Simulation summary

SrIn₂Se₄ [Fddd], N_{Se}, 32h position, fractional coordinates 0.01, 0.0, 0.16 | r²SCAN+rVV10 with HSE06 band edges | emission width at 300 K (electron capture at charge 0) 0.46 eV
MgMoTeO₆ [P2₁2₁2], Mg_{Te} | r²SCAN+rVV10 with HSE06 band edges (remark: further charges may be stable) | emission width at 300 K (electron capture at charge -1) 0.72 eV
RhSF [P3m1], O_{F} | r²SCAN+rVV10 with HSE06 band edges | emission width at 300 K (electron capture at charge 0) 0.29 eV
dehydroxylated pyrophyllite (Al₂Si₄O₁₁), Ti_{Al} | r²SCAN+rVV10 with HSE06 band edges | emission width at 300 K (hole capture at charge 0) 0.80 eV
Na₂Ga₂GeO₆ [C2/m], vanadium on the Ga site | r²SCAN with HSE06 band edges | emission width at 300 K (hole capture at charge 0) 0.69 eV
CaGeSiO₅ [C2/c], Vac_{Si} | r²SCAN with HSE06 band edges (remark: further charges may be stable) | emission width at 300 K (hole capture at charge -3) 0.71 eV
GaAlTe₃ [Cc], Vac_{Al} | r²SCAN+rVV10 with HSE06 band edges (remark: further charges may be stable) | emission width at 300 K (hole capture at charge -2) 0.39 eV
KTlO2 [R-3m], Tl on K's site | r²SCAN with HSE06 band edges (remark: further charges may be stable) | emission width at 300 K (hole capture at charge 0) 0.43 eV
MgGeSb₂ [I4̄2d], Sb_{Ge} | r²SCAN+rVV10 with HSE06 band edges | emission width at 300 K (hole capture at charge 0) 0.19 eV
hexagonal MoTe₂, Co_{Mo} | DFT-HSE06 | emission width at 300 K (electron capture at charge 0) 0.18 eV
Ca₃In₂Si₃O₁₂ garnet, Vac_{Si} | r²SCAN with HSE06 band edges (remark: further charges may be stable) | emission width at 300 K (hole capture at charge -1) 0.77 eV
alpha-quartz-type GaAsO₄ [P3₁21], Ga_{As} | r²SCAN with HSE06 band edges | emission width at 300 K (hole capture at charge -2) 0.54 eV